Computed values

Calculations on Pr on Ca's site in Ca2TiSnSi2O10 (space group P-1) (in the growth that favours it most) with r2SCAN with HSE06 band edges (remark: further charges may be stable) yield a defect formation energy of the +1 charge state for E$_{F}$ at the valence band edge of -3.23 eV.